Computed values

Compound	Symmetry	Method	Result
Pd₅In	No. 65	r²SCAN	field gradient Vzz (In) -1.72 ×10²¹ V/m²; field gradient's asymmetry (In) 0.90; quadrupole coupling size (In) 32.1 MHz; highest NQR line (In) 4.98 MHz
Ag₆AuSb	No. 2	r²SCAN	field gradient Vzz (Sb) -1.64 ×10²¹ V/m²; field gradient's asymmetry (Sb) 0.19; quadrupole coupling size (Sb) 21.5 MHz; highest NQR line (Sb) 6.40 MHz
3R-MoTe₂	-	r2SCAN+rVV10	field gradient Vzz (Mo) -7.06 ×10²¹ V/m²; field gradient's asymmetry (Mo) 0.00; quadrupole coupling size (Mo) 3.76 MHz; highest NQR line (Mo) 1.13 MHz
PaCo₂Ni	No. 123	r²SCAN	field gradient Vzz (Co) -3.18 ×10²¹ V/m²; field gradient's asymmetry (Co) 0.60; quadrupole coupling size (Co) 32.3 MHz; highest NQR line (Co) 6.66 MHz; field gradient Vzz (Ni) -4.73 ×10²¹ V/m²; field gradient's asymmetry (Ni) 0.00
Hf₄C₂Sb	No. 63	r²SCAN	field gradient Vzz (C) -0.64 ×10²¹ V/m²; field gradient's asymmetry (C) 0.00; field gradient Vzz (Sb) -11.7 ×10²¹ V/m²; field gradient's asymmetry (Sb) 0.47; quadrupole coupling size (Sb) 153 MHz; highest NQR line (Sb) 44.1 MHz
LaNbNi₂Sn₂	No. 31	r²SCAN	field gradient Vzz (La) -4.55 ×10²¹ V/m²; field gradient's asymmetry (La) 0.05; quadrupole coupling size (La) 22.7 MHz; highest NQR line (La) 4.86 MHz; field gradient Vzz (Nb) 3.79 ×10²¹ V/m²; field gradient's asymmetry (Nb) 0.30
LaPd₂Al₉	No. 141	r²SCAN	field gradient Vzz (La) -1.66 ×10²¹ V/m²; field gradient's asymmetry (La) 0.00; quadrupole coupling size (La) 8.25 MHz; highest NQR line (La) 1.77 MHz; field gradient Vzz (Pd) 1.95 ×10²¹ V/m²; field gradient's asymmetry (Pd) 0.14
Y₃Pd₂PtIn₃	No. 189	r²SCAN	field gradient Vzz (In) -4.45 ×10²¹ V/m²; field gradient's asymmetry (In) 0.74; quadrupole coupling size (In) 83.1 MHz; highest NQR line (In) 13.2 MHz
BaCu₂P₂S₆	No. 2	r²SCAN	field gradient Vzz (Ba) -9.65 ×10²¹ V/m²; field gradient's asymmetry (Ba) 0.64; quadrupole coupling size (Ba) 55.1 MHz; highest NQR line (Ba) 29.4 MHz; field gradient Vzz (Cu) 2.80 ×10²¹ V/m²; field gradient's asymmetry (Cu) 0.59
C₁₈H₃₆F₆N₄NiO₆S₄	No. 2	r2SCAN+rVV10	field gradient Vzz (Ni) -15.8 ×10²¹ V/m²; field gradient's asymmetry (Ni) 0.31; quadrupole coupling size (Ni) 61.8 MHz; highest NQR line (Ni) 31.4 MHz
LaAuSn	No. 186	r²SCAN	field gradient Vzz (La) 0.79 ×10²¹ V/m²; field gradient's asymmetry (La) 0.00; quadrupole coupling size (La) 3.94 MHz; highest NQR line (La) 0.845 MHz; field gradient Vzz (Sn) 2.81 ×10²¹ V/m²; field gradient's asymmetry (Sn) 0.00
MgMoTeO₆	No. 18	r2SCAN+rVV10	field gradient Vzz (Mg) -0.91 ×10²¹ V/m²; field gradient's asymmetry (Mg) 0.81; quadrupole coupling size (Mg) 4.38 MHz; highest NQR line (Mg) 1.20 MHz; field gradient Vzz (Mo) -9.50 ×10²¹ V/m²; field gradient's asymmetry (Mo) 0.60
RbCmSiS₄	No. 62	r2SCAN+rVV10	field gradient Vzz (Rb) 3.02 ×10²¹ V/m²; field gradient's asymmetry (Rb) 0.20; quadrupole coupling size (Rb) 9.76 MHz; highest NQR line (Rb) 4.91 MHz; field gradient Vzz (Si) -1.11 ×10²¹ V/m²; field gradient's asymmetry (Si) 0.17
Ba₅Rh₂Zn₅	No. 12	r²SCAN	field gradient Vzz (Rh) 4.28 ×10²¹ V/m²; field gradient's asymmetry (Rh) 0.00
Cs3W2Cl9	P63/mmc	r2SCAN+U+rVV10	field gradient Vzz (W) -1.04 ×10²¹ V/m²; field gradient's asymmetry (W) 0.05
C₂₁H₁₆Cl₂O	No. 2	r2SCAN+rVV10	field gradient Vzz (O) -17.1 ×10²¹ V/m²; field gradient's asymmetry (O) 0.06; quadrupole coupling size (O) 10.6 MHz; highest NQR line (O) 3.16 MHz